DFT results

Q: What does r²SCAN give for La8CoSn2 (space group C2/m)?
A: The volume scaling exponent of the magnetic moment is 10.6 and the B is 41.7 GPa.

Task: estimate the PBEsol result for Sn5STe4 (space group R-3m) (at 6 GPa).
Answer: V/N 26.7 Å^3/atom

Task: estimate the PET-MAD-S 1.6+D3(BJ) (machine-learned potential) result for cubic Cs2SrPbCl6 (space group Fm-3m).
Answer: V/N 36.0 Å^3/atom

Q: What does PET-OMAD-S (machine-learned potential) give for rhombohedral ordered AlP0.5As0.5 (space group R3m)?
A: The bulk modulus B is 76 GPa.

Task: estimate the a dielectric-dependent hybrid + spin-orbit coupling result for the interface of LaGaO3 with KTa0.5Nb0.5O3 on a (001) K0.5Ag0.5NbO3 substrate.
Answer: valence-band offset (LaGaO3 minus KTa0.5Nb0.5O3) -0.008 eV, calculated Eg(LaGaO3) 5.556 eV and calculated Eg(KTa0.5Nb0.5O3) 3.329 eV

Q: What does HSE06 give for hexagonal ordered YTe0.5S0.5 (space group P63/mmc)?
A: The lowest ω_opt(Γ) (< 0 if imaginary) is 77.08 cm⁻¹.

Task: estimate the r2SCAN+D3(BJ) result for HfPt4Se9Te (space group P3m1).
Answer: lowest ω_opt(Γ) (< 0 if imaginary) 16.73 cm⁻¹

Q: What does r²SCAN give for MgCoC (space group P3m1) (remark: the magnetic order is undecided)?
A: The maximum local moment m_max is 1.92 Bohr magnetons, the spontaneous magnetization is 0.45 T, the absolute DOS spin polarization at EF is 53 % and the energetic preference for ferromagnetism over the lowest-lying alternative ordering is 0.0 meV per magnetic atom.

Task: estimate the r2SCAN+U result for tetragonal SnVO4 (space group I41md).
Answer: calculated E_gap 1.23 eV

Q: What does r²SCAN give for monoclinic Mn4Co4GeSi3 (space group Pm)?
A: The number of electrons in occupied 4p states per Ge atom is 3.3, the centroid of the occupied Ge 4p PDOS (EF = 0) is -4.33 eV, the number of electrons in occupied 3p states per Si atom is 3.2 and the centroid of the occupied Si 3p PDOS (EF = 0) is -4.42 eV.

Q: What does r2SCAN with HSE06 band edges give for Li at the Ca position (Li_{Ca}) in orthorhombic CaZr2TeO8 (space group Cmmm)?
A: The zero-phonon line for electron capture in charge state 0 is 3.12 eV, the relaxation energy E_rel (electron capture, initial charge 0) is 1.75 eV, the mean phonon energy ħω for electron capture at q = 0 is 54 meV, the HR factor S, lower limit (e⁻ capture, charge state 0) is 32.2, the classical energy barrier to non-radiative electron capture by the defect in charge state 0 is 0.27 eV and the peak emission energy Eem for electron capture at charge 0 (if radiative) is 1.37 eV.

Task: estimate the r²SCAN result for monoclinic Pd2CuAu4 (space group C2/m).
Answer: unscreened Drude plasma frequency ħω_p 6.41 eV, smallest principal Drude plasma energy ħω_p 5.69 eV, plasmonic quality factor −ε1/ε2 at 633 nm 0.52, percentage of solar radiation absorbed by an opaque slab 33 %, luminous transmittance of a 10 nm thick film 31 % and width of the photon-energy range with hyperbolic dispersion 0.00 eV

Q: What does r2SCAN+U give for triclinic ZnNi2AsO6 (space group P1)?
A: The formation energy per atom is -1.35 eV/atom.

Q: What does r2SCAN+rVV10 give for monoclinic C14H11NO3 (space group P21)?
A: The bulk modulus B is 9 GPa.

Task: estimate the r2SCAN+rVV10 with HSE06 band edges result for P-31m InSiTe3(0001) on I4/mmm Ba4Sb2O(001).
Answer: valence-band offset (InSiTe3 minus Ba4Sb2O) -0.882 eV and conduction-band offset (InSiTe3 minus Ba4Sb2O) -0.965 eV

Task: estimate the r2SCAN+D3(BJ)-ATM result for Ru at the Ir position (Ru_{Ir}) in monoclinic CaIrO4 (space group P21/c) (1 in every 4 substituted) (remark: doubtful: it includes the strain energy of another functional's geometry).
Answer: substitution energy E_sub -0.72 eV

Q: What does HSE06 give for hexagonal Y5Sn3P (space group P63/mcm)?
A: The calculated E_gap is 0.00 eV.

Task: estimate the r2SCAN+rVV10 result for trigonal RhSF (space group P3m1).
Answer: vibrational Helmholtz energy A_vib at 50 K 51 meV atom⁻¹, vibrational Helmholtz energy A_vib at 100 K 49 meV atom⁻¹, vibrational Helmholtz energy A_vib at 200 K 38 meV atom⁻¹, vibrational Helmholtz energy A_vib at 298 K 18 meV atom⁻¹, vibrational Helmholtz energy A_vib at 600 K -81 meV atom⁻¹ and vibrational Helmholtz energy A_vib at 1000 K -271 meV atom⁻¹

Q: What does HSE06 give for Y at the Zr position neighboring Ge at the Zr position (Y_{Zr}–Ge_{Zr}) in baddeleyite (ZrO2) (remark: the host may rearrange around Ge_Zr–Y_Zr(+1))?
A: The complex binding energy for Ge_{Zr}^{•} + Y_{Zr}^{×} -> (Ge_{Zr}-Y_{Zr})^{•} (energy cost of separating the pair) is 0.46 eV.

Q: What does r2SCAN+rVV10 with HSE06 band edges give for BaWO4 (001) deposited on InGaAs2 (001) [zincblende (100)]?
A: The valence-band offset (BaWO4 minus InGaAs2) is -4.37 eV and the conduction-band offset (BaWO4 minus InGaAs2) is 1.28 eV.

Q: What does r²SCAN give for Zn at the Pd position (Zn_{Pd}) (next to 4 Ag and 8 Pd) in orthorhombic Pd3Ag (space group Cmmm) (1 in every 27 substituted)?
A: The length of lattice vector a is 5.547 Å, the lattice parameter b is 8.016 Å, the unit cell dimension c is 2.767 Å, the doped-site bond distance d_avg, averaged over the 12 nearest neighbours is 2.768 Å and the relative change in volume per atom is -0.288 %.

Task: estimate the r2SCAN and HSE06 result for tetragonal BaNdCuO2(BO3) (space group P4bm).
Answer: maximum thickness-shear-mode (TSM) coupling coefficient k² 3.4 %, highest e31,f under substrate clamping 0.36 C/m² and maximum piezoelectric energy-harvesting figure of merit (FOM) 0.8 GPa

Task: estimate the MACE-MPA-0 (machine-learned potential) result for tetragonal Eu2Zn7Al (space group P-4m2) (-1% [110] uniaxial strain).
Answer: V/N 20.0 Å^3/atom

Task: estimate the r2SCAN and r2SCAN+rVV10 result for orthorhombic AlSbSe3 (space group Cmc21) (remark: signs depend on the cell's orientation).
Answer: r33^el 0.27 pm/V, r42^el 2.17 pm/V, r23^el 2.59 pm/V, r51^el 0.96 pm/V and r13^el 0.78 pm/V